ZrTi3O8 (space group C222) by DFT (PBE) -> unit cell volume 296.5 Å³, number of formula units Z 2
CsRb2KCl4 (space group P2/m) by r²SCAN+rVV10 -> unit cell volume 285.2 Å³, number of formula units Z 1
BST50 (space group Pmm2) by SevenNet-0 (machine-learned potential) -> unit cell volume (10 atoms) 129.4 Å³
PuTl7 (space group Fm-3m) by DFT (r2SCAN) -> unit cell volume (32 atoms) 919.4 Å³
KGe3P3 (space group Pmc21) by DFT (r2SCAN) -> unit cell volume 360.1 Å³, number of formula units Z 2, volume per atom 25.72 Å³
B1 scandium nitride by DFT-LDA -> unit cell volume 86.99 Å³, number of atoms in the cell 8
Bi2CoFeO6 (space group P4mm) by DFT (r2SCAN) -> unit cell volume (Z = 1) 131.2 Å³
calcium-ferrite-type CaGa2O4 (space group Pnma) by r²SCAN0 -> unit cell volume (28 atoms) 281.4 Å³
hcp gallium (space group P63/mmc) by DFT (r2SCAN) -> unit cell volume 35.98 Å³, number of atoms in the cell 2
Nb8Tl (space group I4/mmm) by DFT (PBEsol) -> unit cell volume 325.1 Å³, number of atoms in the cell 18, volume per atom 18.06 Å³
Cd2ZnSeTe2 (space group I-4m2) by DFT (r2SCAN) -> unit cell volume (Z = 2) 369.7 Å³
ScHfTi2N5 (space group Cm) by DFT (PBEsol) -> unit cell volume 204.1 Å³, number of formula units Z 2
KAgF2 (space group R-3m) by DFT (r2SCAN) -> unit cell volume (hexagonal axes) 198.7 Å³, number of atoms in the cell 12, volume per atom 16.56 Å³
RhAsS (space group P213) by DFT (PBEsol) -> unit cell volume (12 atoms) 190.9 Å³, volume per atom 15.91 Å³
IrAsO5 (space group P212121) by r²SCAN+rVV10 -> unit cell volume (28 atoms) 341.9 Å³
AcAg2BSe3S (space group P1) by DFT (r2SCAN) -> unit cell volume (Z = 1) 178.6 Å³